V6AlSn [P-3] was studied in HSE06 (remark: doubtful: it includes the strain energy of another functional's geometry), where its total energy with respect to the Pm$\bar{3}$-ordered phase equals -35.35 meV per atom.